First-principles data

According to r2SCAN with HSE06 band edges, P vacancy in Mg2SnGeP4 (space group I-4) has a transition level ε(1+/0) measured from the VBM of 0.87 eV, a transition level ε(1+/0) measured down from the CBM of 1.40 eV, a transition level ε(0/1-) measured from the VBM of 1.21 eV and a transition level ε(0/1-) measured down from the CBM of 1.06 eV. According to hybrid DFT (HSE06), the V_N–V_B center in cubic boron nitride (space group F-43m) has a transition level ε(2+/1+) measured from the VBM of 1.16 eV, a transition level ε(2+/1+) measured down from the CBM of 4.64 eV, a transition level ε(1+/0) measured from the VBM of 1.82 eV, a transition level ε(1+/0) measured down from the CBM of 3.97 eV, a transition level ε(0/1-) measured from the VBM of 2.42 eV and a transition level ε(0/1-) measured down from the CBM of 3.37 eV. At the hybrid DFT (HSE06) level, the point defect C_O in tetragonal yttrium molybdate (space group P-42_1m) (4e site (0.37, 0.87, 0.69)) (remark: further charges may be stable) shows a transition level ε(1+/1-) measured from the VBM of 3.40 eV, a transition level ε(1+/1-) measured down from the CBM of 1.63 eV, a transition level ε(1-/2-) measured from the VBM of 4.29 eV and a transition level ε(1-/2-) measured down from the CBM of 0.74 eV. At the PBE0 level, the Sr_Zr–Ge_Zr center in baddeleyite (zirconium oxide) (remark: the host may rearrange around Ge_Zr–Sr_Zr(0)) shows a transition level ε(0/2-) measured from the VBM of 1.96 eV. According to r2SCAN with HSE06 band edges, interstitial H in Ca3SbBO3 (space group P63/mmc) has a transition level ε(1+/0) measured from the VBM of 1.07 eV, a transition level ε(1+/0) measured down from the CBM of 1.82 eV, a transition level ε(0/1-) measured from the VBM of 1.23 eV and a transition level ε(0/1-) measured down from the CBM of 1.66 eV. According to r2SCAN with HSE06 band edges, the point defect O_F in monoclinic ErMoO4F (space group P2_1/c) (remark: 4f levels left out) has a transition level ε(3+/2+) measured from the VBM of 0.39 eV, a transition level ε(3+/2+) measured down from the CBM of 4.85 eV, a transition level ε(2+/1+) measured from the VBM of 1.17 eV, a transition level ε(2+/1+) measured down from the CBM of 4.07 eV, a transition level ε(1+/0) measured from the VBM of 1.59 eV and a transition level ε(1+/0) measured down from the CBM of 3.65 eV. According to hybrid DFT (HSE06), Ge on P's site in Ag2Cd3P10 (space group R3m) (site 3a at 0 0 0.53) (remark: further charges may be stable) has a transition level ε(0/1-) measured from the VBM of 0.49 eV and a transition level ε(0/1-) measured down from the CBM of 1.03 eV. At the hybrid DFT (HSE06) level, F on Se's site in Cu2ZnSiSe4 (space group Pmn21) (site 2a at 0 0.35 0.87) shows a transition level ε(1+/1-) measured from the VBM of 1.33 eV and a transition level ε(1+/1-) measured down from the CBM of 0.42 eV. According to hybrid DFT (HSE06), the point defect Li_Cd in rhombohedral ordered Cd0.8Zn0.2S (space group R3m) (Wyckoff position 3a (0, 0, 0.2)) (remark: further charges may be stable) has a transition level ε(1+/1-) measured from the VBM of 0.28 eV and a transition level ε(1+/1-) measured down from the CBM of 1.92 eV. At the hybrid DFT (HSE06) level, the point defect Br_Se in rhombohedral NaDySe2 (space group R-3m) (remark: 4f levels left out) shows a transition level ε(1+/0) measured from the VBM of 2.58 eV and a transition level ε(1+/0) measured down from the CBM of 0.04 eV. According to DD-RSH-CAM, Se vacancy in NaSmSe2 (space group R-3m) (remark: further charges may be stable; 4f levels left out) has a transition level ε(2+/1+) measured from the VBM of 2.14 eV, a transition level ε(2+/1+) measured down from the CBM of 0.87 eV, a transition level ε(1+/0) measured from the VBM of 2.81 eV and a transition level ε(1+/0) measured down from the CBM of 0.20 eV. According to r2SCAN+rVV10 with HSE06 band edges, the point defect Li_Cd in zinc blende cadmium(II) selenide (space group F-43m) has a transition level ε(0/1-) measured from the VBM of 0.10 eV and a transition level ε(0/1-) measured down from the CBM of 1.43 eV. When CdSe (P63mc) is measured, the defect level above the valence band is 0.109 eV (for Li, acceptor). According to r2SCAN+rVV10 with HSE06 band edges, the point defect V_Se in orthorhombic SrLaAgSe2S (space group Cmcm) (remark: further charges may be stable) has a transition level ε(2+/1+) measured from the VBM of 0.98 eV, a transition level ε(2+/1+) measured down from the CBM of 1.33 eV, a transition level ε(1+/0) measured from the VBM of 1.34 eV and a transition level ε(1+/0) measured down from the CBM of 0.97 eV. According to DD-RSH-CAM, Hf on Al's site in wurtzite AlN (space group P63mc) (remark: further charges may be stable) has a transition level ε(1+/0) measured from the VBM of 5.62 eV, a transition level ε(1+/0) measured down from the CBM of 0.85 eV, a transition level ε(0/1-) measured from the VBM of 6.27 eV and a transition level ε(0/1-) measured down from the CBM of 0.20 eV. According to hybrid DFT (HSE06), the V_Zn–Hf_In center in monoclinic indium gallium zinc oxide (space group P2/m) (chemically ordered alloy) (remark: the host may rearrange around Hf_In–v_Zn(+1)) has a transition level ε(1+/1-) measured from the VBM of 0.86 eV and a transition level ε(1+/1-) measured down from the CBM of 2.12 eV. According to DD-RSH-CAM, the point defect Li_Zn in spinel zinc gallium oxide has a transition level ε(1+/0) measured from the VBM of 1.51 eV, a transition level ε(1+/0) measured down from the CBM of 4.34 eV, a transition level ε(0/1-) measured from the VBM of 1.79 eV and a transition level ε(0/1-) measured down from the CBM of 4.05 eV. According to hybrid DFT (HSE06), the point defect N_Te in monoclinic KAgHfTe2Se (space group P2_1/m) (2e site (0.41, 0.25, 0.63)) has a transition level ε(0/1-) measured from the VBM of 0.03 eV and a transition level ε(0/1-) measured down from the CBM of 0.59 eV. At the r2SCAN with HSE06 band edges level, the point defect Zn_Si in monoclinic zinc metasilicate pyroxene (remark: further charges may be stable) shows a transition level ε(1-/2-) measured from the VBM of 2.76 eV and a transition level ε(1-/2-) measured down from the CBM of 2.79 eV. According to hybrid DFT (HSE06), the point defect Zn_P in trigonal Mg2ZnP2 (space group P3m1) (Wyckoff position 1a (0, 0, 0.61)) (remark: further charges may be stable) has a transition level ε(3+/1+) measured from the VBM of 0.54 eV, a transition level ε(3+/1+) measured down from the CBM of 1.11 eV, a transition level ε(1+/0) measured from the VBM of 0.86 eV, a transition level ε(1+/0) measured down from the CBM of 0.79 eV, a transition level ε(0/1-) measured from the VBM of 0.99 eV and a transition level ε(0/1-) measured down from the CBM of 0.66 eV. At the hybrid DFT (HSE06) level, interstitial Se in Ca5SeS4 (space group C2/m) shows a transition level ε(2+/1+) measured from the VBM of 0.38 eV, a transition level ε(2+/1+) measured down from the CBM of 2.85 eV, a transition level ε(1+/0) measured from the VBM of 0.39 eV and a transition level ε(1+/0) measured down from the CBM of 2.85 eV. At the hybrid DFT (HSE06) level, the point defect Li_i in orthorhombic Li6NBr3 (space group Ibca) shows a transition level ε(1+/0) measured from the VBM of 3.40 eV and a transition level ε(1+/0) measured down from the CBM of 0.08 eV. According to hybrid DFT (HSE06), the point defect N_S in rhombohedral Au3SbS3 (space group R3c) has a transition level ε(0/1-) measured from the VBM of 0.83 eV and a transition level ε(0/1-) measured down from the CBM of 1.18 eV. At the r2SCAN with HSE06 band edges level, the point defect H_i in trigonal AlSiP (space group P3m1) shows a transition level ε(1+/1-) measured from the VBM of 1.20 eV and a transition level ε(1+/1-) measured down from the CBM of 0.46 eV. According to hybrid DFT (HSE06), Hf on Ge's site next to Hf on Ge's site in alpha-quartz GeO2 (space group P3121) has a transition level ε(1+/0) measured from the VBM of 0.84 eV and a transition level ε(1+/0) measured down from the CBM of 4.63 eV.